DFT results

Sn3SiO8 (space group P2/m) | SevenNet-l3i5 (machine-learned potential) | cell volume V 136.5 Å³ | number of formula units Z 1
InScAl2N4 (space group P2/m) | GGA-PBEsol | volume of the conventional unit cell 80.54 Å³ | number of formula units Z 1